Computed values

| formula | symmetry | system | functional | result |
|---|---|---|---|---|
| Ta2VRh | P42/mmc | - | SG4 | mean density of states in a window of roughly ±0.4 eV centred on EF 0.884 states/eV per atom |
| Co3CuN | Pm-3m | neutral missing N atom (v_N), 35-atom host supercell | r2SCAN | mean density of states in a window of roughly ±0.4 eV centred on EF 0.557 states/eV per atom; degree of spin polarisation around EF -66.64 %; M_tot per cell 33.7 μ_B; largest local magnetic moment (spin contribution) 1.729 μ_B |
| Sr2CaPd4In3 | C222 | Ba substitutional on Sr (Ba_Sr), sublattice concentration 1/6 | AM05 | mean density of states in a window of roughly ±0.4 eV centred on EF 0.550 states/eV per atom |
| La3LuNa4O4 | I4mm | - | optPBE-vdW | mean density of states in a window of roughly ±0.4 eV centred on EF 0.440 states/eV per atom |
| Ti2In5 | P4/mbm | Zr substitutional on Ti (Zr_Ti), sublattice concentration 1/8 | PBEsol | mean density of states in a window of roughly ±0.4 eV centred on EF 0.658 states/eV per atom |
| U2RhSi3 | P6/mmm | neutral C interstitial defect (C_i), 36-atom host supercell | PBEsol | mean density of states in a window of roughly ±0.4 eV centred on EF 1.772 states/eV per atom; degree of spin polarisation around EF 47.79 %; M_tot per cell 20.64 μ_B; largest local magnetic moment (spin contribution) 1.693 μ_B |
| Ag2PbSSe2 | Cmc21 | lattice fixed to that of Ag2SnSSe2 | PBEsol | mean density of states in a window of roughly ±0.4 eV centred on EF 0.436 states/eV per atom |
| ScTi5Ru2Al4 | I4mm | - | r2SCAN | mean density of states in a window of roughly ±0.4 eV centred on EF 0.800 states/eV per atom; highest Γ-point phonon frequency of the simulation cell 351.4 cm^-1; energy relative to the composition-weighted average of Sc3RuAl2 and Ti3RuAl2 in their P4/mmm forms 18.12 meV per atom |